Computed values

## NaCl-type rubidium bromide, p-type carriers
HSE06 with spin–orbit coupling results
Seebeck coefficient S at T = 300 K and doping concentration 1e+18 cm⁻³: 671 μV K⁻¹
Seebeck coefficient S at T = 300 K and doping concentration 1e+19 cm⁻³: 473 μV K⁻¹
Seebeck coefficient S at T = 300 K and doping concentration 1e+20 cm⁻³: 279 μV K⁻¹
Seebeck coefficient S at T = 300 K and doping concentration 1e+21 cm⁻³: 120 μV K⁻¹

## PtS-type platinum(II) oxide, conduction-band electrons
r2SCAN with spin–orbit coupling results
remark: The undoped crystal's own electrons and holes change the coefficient by 10 μV/K or more up to 10²⁰ per cm³ at 300 K, up to 10²¹ at 600 K and up to 10²¹ at 900 K, and the second set's often at heavier doping and lower temperature too. Those values, of which some even have their sign reversed, hang on the overlap, and on giving electrons and holes the same relaxation time. r2SCAN can close a real gap
Seebeck coefficient S at T = 300 K and doping concentration 1e+18 cm⁻³: 19 μV K⁻¹
Seebeck coefficient S at T = 300 K and doping concentration 1e+19 cm⁻³: 16 μV K⁻¹
Seebeck coefficient S at T = 300 K and doping concentration 1e+20 cm⁻³: -16 μV K⁻¹
Seebeck coefficient S at T = 300 K and doping concentration 1e+21 cm⁻³: -56 μV K⁻¹

## Al3BC in #194, conduction-band electrons
HSE06 with spin–orbit coupling results
Seebeck coefficient S at T = 300 K and doping concentration 1e+18 cm⁻³: -438 μV K⁻¹
Seebeck coefficient S at T = 300 K and doping concentration 1e+19 cm⁻³: -245 μV K⁻¹
Seebeck coefficient S at T = 300 K and doping concentration 1e+20 cm⁻³: -90 μV K⁻¹
Seebeck coefficient S at T = 300 K and doping concentration 1e+21 cm⁻³: -30 μV K⁻¹

## CuGa2AsTe2 in I-4m2, electrons
r2SCAN with spin–orbit coupling results
remark: The undoped crystal's own electrons and holes change the coefficient by 10 μV/K or more up to 10¹⁸ per cm³ at 600 K and up to 10¹⁹ at 900 K, and the second set's often at heavier doping and lower temperature too. Those values hang on the gap, and on giving electrons and holes the same relaxation time. r2SCAN usually makes a gap too narrow. HSE06 gives these bands a gap of 0.77 eV
Seebeck coefficient S at T = 300 K and doping concentration 1e+18 cm⁻³: -184 μV K⁻¹
Seebeck coefficient S at T = 300 K and doping concentration 1e+19 cm⁻³: -151 μV K⁻¹
Seebeck coefficient S at T = 300 K and doping concentration 1e+20 cm⁻³: -92 μV K⁻¹

## strontium azide (Sr(N3)2) in #70, p-type carriers
HSE06 with spin–orbit coupling results
remark: The holes are so heavy that they may hop rather than move in bands, which the calculation assumes
Seebeck coefficient S at T = 300 K and doping concentration 1e+18 cm⁻³: 781 μV K⁻¹
Seebeck coefficient S at T = 300 K and doping concentration 1e+19 cm⁻³: 583 μV K⁻¹
Seebeck coefficient S at T = 300 K and doping concentration 1e+20 cm⁻³: 384 μV K⁻¹
Seebeck coefficient S at T = 300 K and doping concentration 1e+21 cm⁻³: 185 μV K⁻¹

## Zr2Ni2AlSb in #122, conduction-band electrons
HSE06 with spin–orbit coupling results
Seebeck coefficient S at T = 300 K and doping concentration 1e+18 cm⁻³: -519 μV K⁻¹
Seebeck coefficient S at T = 300 K and doping concentration 1e+19 cm⁻³: -327 μV K⁻¹
Seebeck coefficient S at T = 300 K and doping concentration 1e+20 cm⁻³: -156 μV K⁻¹
Seebeck coefficient S at T = 300 K and doping concentration 1e+21 cm⁻³: -39 μV K⁻¹

## erbium disilicate (Er2Si2O7) in #12, p-type carriers
r2SCAN with spin–orbit coupling results
Seebeck coefficient S at T = 300 K and doping concentration 1e+18 cm⁻³: 686 μV K⁻¹
Seebeck coefficient S at T = 300 K and doping concentration 1e+19 cm⁻³: 488 μV K⁻¹
Seebeck coefficient S at T = 300 K and doping concentration 1e+20 cm⁻³: 295 μV K⁻¹
Seebeck coefficient S at T = 300 K and doping concentration 1e+21 cm⁻³: 132 μV K⁻¹

## strontium sulfide (SrS) in #221, p-type carriers
HSE06 with spin–orbit coupling results
Seebeck coefficient S at T = 300 K and doping concentration 1e+18 cm⁻³: 528 μV K⁻¹
Seebeck coefficient S at T = 300 K and doping concentration 1e+19 cm⁻³: 331 μV K⁻¹
Seebeck coefficient S at T = 300 K and doping concentration 1e+20 cm⁻³: 151 μV K⁻¹
Seebeck coefficient S at T = 300 K and doping concentration 1e+21 cm⁻³: 45 μV K⁻¹

## NbSe2Cl2 in #2, p-type carriers
r2SCAN with spin–orbit coupling results
remark: The undoped crystal's own electrons and holes change the coefficient by 10 μV/K or more up to 10¹⁸ per cm³ at 900 K, and the second set's often at heavier doping and lower temperature too. Those values hang on the gap, and on giving electrons and holes the same relaxation time. r2SCAN usually makes a gap too narrow. HSE06 gives these bands a gap of 1.87 eV
Seebeck coefficient S at T = 300 K and doping concentration 1e+18 cm⁻³: 666 μV K⁻¹
Seebeck coefficient S at T = 300 K and doping concentration 1e+19 cm⁻³: 468 μV K⁻¹
Seebeck coefficient S at T = 300 K and doping concentration 1e+20 cm⁻³: 271 μV K⁻¹
Seebeck coefficient S at T = 300 K and doping concentration 1e+21 cm⁻³: 91 μV K⁻¹

## gamma-tungsten trioxide, conduction-band electrons
r2SCAN with spin–orbit coupling results
Seebeck coefficient S at T = 300 K and doping concentration 1e+18 cm⁻³: -511 μV K⁻¹
Seebeck coefficient S at T = 300 K and doping concentration 1e+19 cm⁻³: -319 μV K⁻¹
Seebeck coefficient S at T = 300 K and doping concentration 1e+20 cm⁻³: -151 μV K⁻¹
Seebeck coefficient S at T = 300 K and doping concentration 1e+21 cm⁻³: -26 μV K⁻¹

## Ba3In2O6 in #139, conduction-band electrons
HSE06 with spin–orbit coupling results
Seebeck coefficient S at T = 300 K and doping concentration 1e+18 cm⁻³: -382 μV K⁻¹
Seebeck coefficient S at T = 300 K and doping concentration 1e+19 cm⁻³: -195 μV K⁻¹
Seebeck coefficient S at T = 300 K and doping concentration 1e+20 cm⁻³: -67 μV K⁻¹

## Be4Si2O7(OH)2 in Cmc21, holes
HSE06 with spin–orbit coupling results
Seebeck coefficient S at T = 300 K and doping concentration 1e+18 cm⁻³: 735 μV K⁻¹
Seebeck coefficient S at T = 300 K and doping concentration 1e+19 cm⁻³: 536 μV K⁻¹
Seebeck coefficient S at T = 300 K and doping concentration 1e+20 cm⁻³: 338 μV K⁻¹
Seebeck coefficient S at T = 300 K and doping concentration 1e+21 cm⁻³: 141 μV K⁻¹

## ordered AuSe0.5S0.5 in #8, conduction-band electrons
HSE06 with spin–orbit coupling results
Seebeck coefficient S at T = 300 K and doping concentration 1e+18 cm⁻³: -427 μV K⁻¹
Seebeck coefficient S at T = 300 K and doping concentration 1e+19 cm⁻³: -238 μV K⁻¹
Seebeck coefficient S at T = 300 K and doping concentration 1e+20 cm⁻³: -92 μV K⁻¹
Seebeck coefficient S at T = 300 K and doping concentration 1e+21 cm⁻³: -21 μV K⁻¹

## boron oxide-I, p-type carriers
HSE06 with spin–orbit coupling results
remark: The holes are so heavy that they may hop rather than move in bands, which the calculation assumes
Seebeck coefficient S at T = 300 K and doping concentration 1e+18 cm⁻³: 836 μV K⁻¹
Seebeck coefficient S at T = 300 K and doping concentration 1e+19 cm⁻³: 638 μV K⁻¹
Seebeck coefficient S at T = 300 K and doping concentration 1e+20 cm⁻³: 440 μV K⁻¹
Seebeck coefficient S at T = 300 K and doping concentration 1e+21 cm⁻³: 245 μV K⁻¹

## Ga4SnO8 in #12, conduction-band electrons
HSE06 with spin–orbit coupling results
Seebeck coefficient S at T = 300 K and doping concentration 1e+18 cm⁻³: -333 μV K⁻¹
Seebeck coefficient S at T = 300 K and doping concentration 1e+19 cm⁻³: -151 μV K⁻¹
Seebeck coefficient S at T = 300 K and doping concentration 1e+20 cm⁻³: -41 μV K⁻¹

## Ba2Mg3H10 in #12, conduction-band electrons
r2SCAN with spin–orbit coupling results
Seebeck coefficient S at T = 300 K and doping concentration 1e+18 cm⁻³: -496 μV K⁻¹
Seebeck coefficient S at T = 300 K and doping concentration 1e+19 cm⁻³: -302 μV K⁻¹
Seebeck coefficient S at T = 300 K and doping concentration 1e+20 cm⁻³: -131 μV K⁻¹
Seebeck coefficient S at T = 300 K and doping concentration 1e+21 cm⁻³: -30 μV K⁻¹

## Ca4P2O in I4/mmm, holes
r2SCAN with spin–orbit coupling results
Seebeck coefficient S at T = 300 K and doping concentration 1e+18 cm⁻³: 514 μV K⁻¹
Seebeck coefficient S at T = 300 K and doping concentration 1e+19 cm⁻³: 321 μV K⁻¹
Seebeck coefficient S at T = 300 K and doping concentration 1e+20 cm⁻³: 161 μV K⁻¹
Seebeck coefficient S at T = 300 K and doping concentration 1e+21 cm⁻³: 61 μV K⁻¹

## YCu2InO4 in #164, p-type carriers
r2SCAN with spin–orbit coupling results
remark: The undoped crystal's own electrons and holes change the coefficient by 10 μV/K or more up to 10¹⁸ per cm³ at 600 K and up to 10¹⁹ at 900 K, and the second set's often at heavier doping and lower temperature too. Those values, of which some even have their sign reversed, hang on the gap, and on giving electrons and holes the same relaxation time. r2SCAN usually makes a gap too narrow. HSE06 gives these bands a gap of 1.89 eV
Seebeck coefficient S at T = 300 K and doping concentration 1e+18 cm⁻³: 806 μV K⁻¹
Seebeck coefficient S at T = 300 K and doping concentration 1e+19 cm⁻³: 608 μV K⁻¹
Seebeck coefficient S at T = 300 K and doping concentration 1e+20 cm⁻³: 410 μV K⁻¹
Seebeck coefficient S at T = 300 K and doping concentration 1e+21 cm⁻³: 214 μV K⁻¹

## barium titanate (BaTiO3) in #20, p-type carriers
r2SCAN with spin–orbit coupling results
Seebeck coefficient S at T = 300 K and doping concentration 1e+18 cm⁻³: 598 μV K⁻¹
Seebeck coefficient S at T = 300 K and doping concentration 1e+19 cm⁻³: 401 μV K⁻¹
Seebeck coefficient S at T = 300 K and doping concentration 1e+20 cm⁻³: 214 μV K⁻¹
Seebeck coefficient S at T = 300 K and doping concentration 1e+21 cm⁻³: 99 μV K⁻¹

## ordered Mg0.5Cd0.5S in #156, conduction-band electrons
r2SCAN with spin–orbit coupling results
Seebeck coefficient S at T = 300 K and doping concentration 1e+18 cm⁻³: -303 μV K⁻¹
Seebeck coefficient S at T = 300 K and doping concentration 1e+19 cm⁻³: -128 μV K⁻¹
Seebeck coefficient S at T = 300 K and doping concentration 1e+20 cm⁻³: -34 μV K⁻¹

## Sr2Cu2ZnO2S2 in #139, conduction-band electrons
HSE06 with spin–orbit coupling results
Seebeck coefficient S at T = 300 K and doping concentration 1e+18 cm⁻³: -310 μV K⁻¹
Seebeck coefficient S at T = 300 K and doping concentration 1e+19 cm⁻³: -134 μV K⁻¹
Seebeck coefficient S at T = 300 K and doping concentration 1e+20 cm⁻³: -36 μV K⁻¹

## Sr3WN4 in #31, conduction-band electrons
r2SCAN with spin–orbit coupling results
Seebeck coefficient S at T = 300 K and doping concentration 1e+18 cm⁻³: -522 μV K⁻¹
Seebeck coefficient S at T = 300 K and doping concentration 1e+19 cm⁻³: -325 μV K⁻¹
Seebeck coefficient S at T = 300 K and doping concentration 1e+20 cm⁻³: -140 μV K⁻¹
Seebeck coefficient S at T = 300 K and doping concentration 1e+21 cm⁻³: -30 μV K⁻¹

## K2B2S7 in #15, conduction-band electrons
HSE06 with spin–orbit coupling results
Seebeck coefficient S at T = 300 K and doping concentration 1e+18 cm⁻³: -624 μV K⁻¹
Seebeck coefficient S at T = 300 K and doping concentration 1e+19 cm⁻³: -426 μV K⁻¹
Seebeck coefficient S at T = 300 K and doping concentration 1e+20 cm⁻³: -232 μV K⁻¹
Seebeck coefficient S at T = 300 K and doping concentration 1e+21 cm⁻³: -62 μV K⁻¹

## calcium carbonate-IIIb in #2, p-type carriers
r2SCAN with spin–orbit coupling results
Seebeck coefficient S at T = 300 K and doping concentration 1e+18 cm⁻³: 690 μV K⁻¹
Seebeck coefficient S at T = 300 K and doping concentration 1e+19 cm⁻³: 492 μV K⁻¹
Seebeck coefficient S at T = 300 K and doping concentration 1e+20 cm⁻³: 296 μV K⁻¹
Seebeck coefficient S at T = 300 K and doping concentration 1e+21 cm⁻³: 117 μV K⁻¹